Computed values

HfZr₃C₂ in P-3m1 was studied in DFT (r2SCAN), where its modulus of rigidity equals 54.3 GPa, its Young's modulus equals 142 GPa, its Poisson's ratio equals 0.31, its density ρ equals 7.69 g/cm³, its bulk modulus under hydrostatic loading equals 123 GPa and its universal anisotropy factor AU equals 6.1.
Within DFT (r2SCAN), MnFe2B4 in Immm is found to have a modulus of rigidity of 170 GPa, a Young's modulus of 411 GPa, a Poisson's ratio of 0.21, a density ρ of 6.28 g/cm³, a bulk modulus under hydrostatic loading of 231 GPa and a universal anisotropy factor AU of 0.18.